r2SCAN+U run on Ag2MnFe2(PO4)3 (space group C2/c) finished: C11 = 202 GPa, C12 = 78.9 GPa, C13 = 107 GPa, C22 = 187 GPa, C23 = 97.9 GPa, C33 = 225 GPa